DFT results

We ran DFT (PBE) on Al2InGaO6 [P-6m2] and found that its cell volume (10 atoms) is 113.5 Å³ and its volume per atom is 11.35 Å³.